orthorhombic TiNi₂Cu in Pmmn was studied in DFT-r2SCAN, where its K0 equals 194 GPa.
Within r²SCAN with HSE06 band edges, a chromium-for-zinc substitution in rhombohedral CdZn₄Se₅ in R3m (crystallographic site 3a located at 0, 0, 0.8) (remark: further charges may be stable) is found to have an unpaired-spin count for q = +1 of 3, an unpaired-spin count for q = 0 of 4 and an unpaired-spin count for q = -1 of 5.
monoclinic Ni₅Sb₂ in C2/m was studied in DFT-r2SCAN, where its ε2 at 3 eV excluding the intraband (Drude) term equals 9.7 and its ε2 at 5 eV excluding the intraband (Drude) term equals 9.2.
rhombohedral InS in R3m was studied in DFT-r2SCAN, where its maximum thickness-shear-mode (TSM) coupling coefficient k² equals 36.2 %, its largest thin-film piezoelectric coefficient e31,f equals 1.29 C/m² and its energy harvesting figure of merit in the optimum orientation equals 2.6 GPa.
tetragonal K₂NaMnF₆ in I4/mmm was studied in r²SCAN+U, where its C11 equals 84.4 GPa, its C12 equals 43.6 GPa, its C13 equals 23.7 GPa, its C33 equals 95.7 GPa, its C44 equals 15.0 GPa and its C66 equals 29.0 GPa.
Within r²SCAN+SOC, rhombohedral Y₂Cu₃Si in R3̄m is found to have a density of electronic states g(E) within roughly 0.2 eV on either side of the Fermi level of 0.508 states/eV per atom.
monoclinic Sr₃W₂O₉ in C2/c was studied in DFT-r2SCAN, where its modulus of rigidity (G) equals 62.9 GPa, its Young's modulus equals 158 GPa, its Poisson's ratio ν equals 0.25, its theoretical density equals 7.10 g/cm^3, its B equals 106 GPa and its universal anisotropy index A^U equals 0.21.
monazite-type LaAsO₄ was studied in DFT-r2SCAN, where its shortest As–O bond length equals 1.68 Å and its shortest La–O bond length equals 2.49 Å.
Within r²SCAN+U+rVV10, trigonal Mg₂MnI₆ in P3̄1m is found to have a conduction-band effective mass of 1.30 m_0.
monoclinic Tb₄FeCr₃O₁₂ in P2₁/c was studied in DFT-HSE06 (remark: 4f levels left out), where its theoretical band gap in the presence of spin-orbit coupling equals 3.39 eV.
Within r²SCAN+rVV10, K3GdAt6 in C2 is found to have a net spin moment of 0.70 Bohr magnetons per atom.
When ZrNiSn (F-43m) is measured, the shear modulus is 75.1 GPa (half-Heusler, isotropic polycrystal, printed as c44, RUS) and the Young's modulus is 214 GPa (half-Heusler, polycrystal, PECS sintered, RUS). Within DFT-r2SCAN, ZrNiSn half-Heusler is found to have a GH of 80.69 GPa, a Hill Young's modulus EH of 201.0 GPa, an elastic stiffness constant C11 of 255.9 GPa, an elastic stiffness constant C12 of 69.71 GPa and an elastic stiffness constant C44 of 73.33 GPa.